{"compound": "rhombohedral sodium bifluoride (NaHF2)", "space_group": "R-3m", "method": "PET-OMAD-S (machine-learned potential)", "unit cell volume (hexagonal axes) [Å³]": 145.4, "number of formula units Z": 3, "volume per atom [Å³]": 12.11}
{"compound": "hexagonal Ba-Mg-Ga compound BaMgGa4", "space_group": "P6/mmm", "method": "MACE-MPA-0 (machine-learned potential)", "conventional cell volume (6 atoms) [Å³]": 139.9}
{"compound": "hexagonal palladium monogermanide (PdGe)", "space_group": "P6_3/mmc", "method": "mBEEF", "cell volume (4 atoms) [Å³]": 65.77}
{"compound": "monoclinic hafnium disulfide (HfS2)", "space_group": "P2_1/c", "method": "LDA", "cell volume V (12 atoms) [Å³]": 227.4}
{"compound": "trigonal Ti4Si2CN", "space_group": "P-3m1", "method": "r2SCAN+SOC", "unit cell volume (8 atoms) [Å³]": 100.4}
{"compound": "Yb2Pd3Ga9", "space_group": "C2/c", "method": "r2SCAN", "unit cell volume [Å³]": 944.2, "number of formula units Z": 4}
{"compound": "cubic CsPbCl3", "space_group": "Pm-3m", "method": "revPBE+D3", "unit cell volume (5 atoms) [Å³]": 185.7, "volume per atom [Å³]": 37.14}
{"compound": "Ti2Al2CN", "space_group": "Imm2", "method": "LDA", "conventional cell volume (Z = 2) [Å³]": 141.4, "volume per atom [Å³]": 11.78}
{"compound": "AuCu3Al2", "space_group": "I41/amd", "method": "PBEsol", "cell volume V (Z = 4) [Å³]": 319.0}
{"compound": "orthorhombic MgLi2SiS4", "space_group": "Ama2", "method": "PBEsol", "unit-cell volume [Å³]": 641.5, "number of formula units Z": 4, "volume per atom [Å³]": 20.05}
{"compound": "TlNi2O4", "space_group": "Fd-3m", "method": "r2SCAN", "volume of the unit cell (56 atoms) [Å³]": 638.4}
{"compound": "tetragonal potassium fluoride KF2", "space_group": "I4/mmm", "method": "vdW-DF3-opt2", "unit cell volume (Z = 2) [Å³]": 96.79}
{"compound": "tetragonal ordered MgS0.8Te0.2", "space_group": "I-4", "method": "HSE06", "cell volume (20 atoms) [Å³]": 489.5}
{"compound": "orthorhombic HgAu2GeTe4", "space_group": "I222", "method": "r2SCAN+rVV10", "cell volume [Å³]": 475.8, "number of atoms in the cell": 16}
{"compound": "tetragonal Y-Zn-Ga compound YZnGa3", "space_group": "I4mm", "method": "r2SCAN", "unit cell volume (Z = 2) [Å³]": 184.6}
{"compound": "hexagonal platinum telluride PtTe", "space_group": "P6_3/mmc", "method": "PBEsol", "unit-cell volume [Å³]": 85.55, "number of formula units Z": 2}
{"compound": "orthorhombic Ti2SeS", "space_group": "Pmc2_1", "method": "MACE-MPA-0 (machine-learned potential)", "unit cell volume [Å³]": 131.1, "number of formula units Z": 2}
{"compound": "tetragonal Ni-Sn compound Ni8Sn", "space_group": "I4/mmm", "method": "PBEsol", "volume of the conventional unit cell [Å³]": 203.0, "number of atoms in the cell": 18, "volume per atom [Å³]": 11.28}
{"compound": "tetragonal Ti2AsF", "space_group": "P4/mmm", "method": "r2SCAN+rVV10", "unit cell volume (4 atoms) [Å³]": 60.04, "volume per atom [Å³]": 15.01}
{"compound": "orthorhombic silica (SiO2)", "space_group": "Imma", "method": "HSE06", "cell volume V (Z = 8) [Å³]": 443.3, "volume per atom [Å³]": 18.47}
{"compound": "orthorhombic scandium osmium silicide ScOsSi", "space_group": "Pnma", "method": "r2SCAN", "volume of the conventional unit cell [Å³]": 192.6, "number of atoms in the cell": 12}
{"compound": "LaYO2Te", "space_group": "I4mm", "method": "LDA", "unit cell volume [Å³]": 195.7, "number of atoms in the cell": 10}
{"compound": "rhombohedral LuSiO", "space_group": "R-3m", "method": "r2SCAN", "cell volume V (hexagonal axes) [Å³]": 293.5, "number of formula units Z": 6, "volume per atom [Å³]": 16.30}
{"compound": "Y3ScHg4", "space_group": "Im-3m", "method": "PET-OMat-S (machine-learned potential)", "unit-cell volume (16 atoms) [Å³]": 398.8}
{"compound": "trigonal cadmium mercury zinc selenide Cd2Hg3Zn3Se8", "space_group": "P3m1", "method": "optPBE-vdW", "cell volume V (16 atoms) [Å³]": 450.9, "volume per atom [Å³]": 28.18}
{"compound": "monoclinic Al5Ga3P6Sb2", "space_group": "Cm", "method": "PBEsol", "unit-cell volume (32 atoms) [Å³]": 712.5}
{"compound": "monoclinic RbTiIBr4", "space_group": "C2/m", "method": "r2SCAN+rVV10", "unit cell volume (Z = 4) [Å³]": 1086}
{"compound": "orthorhombic scandium cobalt silicide Sc2CoSi2", "space_group": "Pbam", "method": "r2SCAN", "conventional cell volume [Å³]": 157.9, "number of formula units Z": 2}
{"compound": "cubic lanthanum iron antimonide LaFe4Sb12", "space_group": "Im-3", "method": "r2SCAN", "volume of the unit cell (34 atoms) [Å³]": 772.1, "volume per atom [Å³]": 22.71}
{"compound": "orthorhombic Ba2Mg6SiGe2", "space_group": "Amm2", "method": "r2SCAN", "unit cell volume (22 atoms) [Å³]": 574.6, "volume per atom [Å³]": 26.12}
{"compound": "monoclinic MgHg5S3Se3", "space_group": "Pm", "method": "MACE-MPA-0 (machine-learned potential)", "cell volume V [Å³]": 340.6, "number of atoms in the cell": 12, "volume per atom [Å³]": 28.39}
{"compound": "Zn2V2Nb2O9", "space_group": "P-3c1", "method": "PBE+U", "conventional cell volume (Z = 2) [Å³]": 355.2}